| Crystal | Symmetry | Method | Calculated electronic band gap [eV] |
|---|---|---|---|
| Ac₂CeCoO₆ | No. 14 | HSE | 3.3 |
| Ag₃F₈ | No. 14 | HSE | 2.4 |